Calculated properties

Hf2Rh2BiAs in Pm by DFT-r2SCAN -> per-atom electron population of the occupied Bi(6p) states 3.5, Bi 6p-band center vs. VBM (occupied states) -3.58 eV, per-atom electron population of the occupied As(4s) states 1.6, As 4s-band center vs. VBM (occupied states) -11.65 eV, per-atom electron population of the occupied As(4p) states 3.7, As 4p-band center vs. VBM (occupied states) -3.82 eV
La3RhPd2In3 in P-62m by DFT-r2SCAN -> per-atom electron population of the occupied Pd(4d) states 9.2, occupied Pd 4d band centre relative to EF -3.29 eV, per-atom electron population of the occupied In(5s) states 1.1, occupied In 5s band centre relative to EF -5.61 eV, per-atom electron population of the occupied In(5p) states 2.0, occupied In 5p band centre relative to EF -2.17 eV
Tl2LiAsBr6 in #148 by r²SCAN+rVV10 -> per-atom electron population of the occupied Tl(6s) states 2.0, Tl 6s-band center vs. VBM (occupied states) -3.39 eV, per-atom electron population of the occupied Tl(6p) states 0.8, per-atom electron population of the occupied As(4s) states 2.0, As 4s-band center vs. VBM (occupied states) -9.39 eV, per-atom electron population of the occupied As(4p) states 2.4
C15H10Br2N2O2 in P-1 by r²SCAN+rVV10 -> per-atom electron population of the occupied C(2p) states 2.6, C 2p-band center vs. VBM (occupied states) -5.86 eV, per-atom electron population of the occupied H(1s) states 0.6, H 1s-band center vs. VBM (occupied states) -5.97 eV, per-atom electron population of the occupied O(2p) states 4.3, O 2p-band center vs. VBM (occupied states) -5.66 eV
LiPr2(CN2)2F3 in C2/c by DFT-r2SCAN -> per-atom electron population of the occupied F(2p) states 5.6, F 2p-band center vs. VBM (occupied states) -4.30 eV
PdSi64 in #166 by DFT-r2SCAN -> per-atom electron population of the occupied Pd(4d) states 9.4, Pd 4d-band center vs. VBM (occupied states) -3.99 eV, per-atom electron population of the occupied Si(3p) states 2.8, Si 3p-band center vs. VBM (occupied states) -3.83 eV
YNbAl in P4/nmm by DFT-r2SCAN -> per-atom electron population of the occupied Y(4d) states 1.9, occupied Y 4d band centre relative to EF -1.43 eV, per-atom electron population of the occupied Nb(4d) states 4.3, occupied Nb 4d band centre relative to EF -1.45 eV, per-atom electron population of the occupied Al(3p) states 2.4, occupied Al 3p band centre relative to EF -1.65 eV
Ba2GaAl7 in P-4m2 by DFT-r2SCAN -> per-atom electron population of the occupied Ba(5p) states 5.9, occupied Ba 5p band centre relative to EF -13.65 eV, per-atom electron population of the occupied Ga(4s) states 1.2, occupied Ga 4s band centre relative to EF -6.32 eV, per-atom electron population of the occupied Ga(4p) states 2.3, occupied Ga 4p band centre relative to EF -3.09 eV